| Compound | Symmetry | System | Method | Remark | Lattice thermal conductivity along b at 300 K by the Boltzmann equation in a learned potential [W/(m K)] | Lattice thermal conductivity along c at 300 K by the Boltzmann equation in a learned potential [W/(m K)] |
|---|---|---|---|---|---|---|
| spinel cobalt(II) chromite | No. 227 | temperature: 300 | Boltzmann equation in PET-OMat, on a structure that the potential relaxed and DFT didn't | without scattering by spins | 42.85 | 42.85 |